Computed values

When Zr2Si in I4/mcm is calculated with mBEEF, the unit cell volume (Z = 4) is 230.0 Å³.

We ran r2SCAN on Ta2Re in P-3m1 and found that its conventional cell volume (3 atoms) is 50.01 Å³.